Simulation summary

- Ca2CuGa3 [Pmm2]: DFT-r2SCAN bare intraband plasma frequency ħω_p 5.52 eV, minimum principal-axis bare plasma energy ħω_p,min 4.11 eV, lowest plasmon excitation energy 12.75 eV, plasmonic quality factor −ε_1/ε_2 at 633 nm 0.27, total solar absorptance of an opaque surface 35 %, T_lum (film thickness 10 nm) 32 %
- Mg3Pd [P63/mmc]: DFT-r2SCAN bare intraband plasma frequency ħω_p 6.83 eV, lowest plasmon excitation energy 12.32 eV, plasmonic quality factor −ε_1/ε_2 at 633 nm 1.0, total solar absorptance of an opaque surface 23 %, T_lum (film thickness 10 nm) 38 %, width of the energy range where the principal components of Re ε differ in sign 0.00 eV
- ordered YCu2Ga1.5Al0.5 [P-4m2]: DFT-r2SCAN bare intraband plasma frequency ħω_p 5.94 eV, minimum principal-axis bare plasma energy ħω_p,min 5.86 eV, lowest plasmon excitation energy 14.13 eV, plasmonic quality factor −ε_1/ε_2 at 633 nm 1.1, total solar absorptance of an opaque surface 35 %, T_lum (film thickness 10 nm) 47 %
- ZrGeTe [P4/nmm]: DFT-r2SCAN bare intraband plasma frequency ħω_p 3.44 eV, minimum principal-axis bare plasma energy ħω_p,min 1.19 eV, lowest plasmon excitation energy 17.58 eV, total solar absorptance of an opaque surface 57 %, T_lum (film thickness 10 nm) 33 %, width of the energy range where the principal components of Re ε differ in sign 0.34 eV
- Ag3GeF6 [Pnnm]: DFT-r2SCAN bare intraband plasma frequency ħω_p 2.18 eV, minimum principal-axis bare plasma energy ħω_p,min 1.80 eV, lowest plasmon excitation energy 1.38 eV, threshold photon energy ħω_ib for interband absorption 2.55 eV, width of the transparent region above the plasmon frequency 1.18 eV, total solar absorptance of an opaque surface 79 %
- Ce2ONSe [P3m1]: DFT-r2SCAN bare intraband plasma frequency ħω_p 0.50 eV, minimum principal-axis bare plasma energy ħω_p,min 0.21 eV, lowest plasmon excitation energy 13.13 eV, total solar absorptance of an opaque surface 73 %, T_lum (film thickness 10 nm) 51 %, width of the energy range where the principal components of Re ε differ in sign 0.00 eV
- ordered In0.4Ga0.4Al0.2 [P4/mbm]: DFT-r2SCAN bare intraband plasma frequency ħω_p 8.48 eV, minimum principal-axis bare plasma energy ħω_p,min 8.26 eV, lowest plasmon excitation energy 12.52 eV, plasmonic quality factor −ε_1/ε_2 at 633 nm 1.9, total solar absorptance of an opaque surface 11 %, T_lum (film thickness 10 nm) 11 %
- Hf2FeRh [P4/mmm]: DFT-r2SCAN bare intraband plasma frequency ħω_p 4.80 eV, minimum principal-axis bare plasma energy ħω_p,min 4.47 eV, lowest plasmon excitation energy 13.08 eV, total solar absorptance of an opaque surface 45 %, T_lum (film thickness 10 nm) 29 %, width of the energy range where the principal components of Re ε differ in sign 0.00 eV